Experiment gives CaHBr (P4/nmm) a density of 3.41 g/cm³ (PbFCl type). We ran r2SCAN+rVV10 on CaHBr (P4/nmm) and found that its density is 3.47 g/cm³, its energy above competing phases is -42 meV/atom and its cohesive energy is 3.56 eV/atom.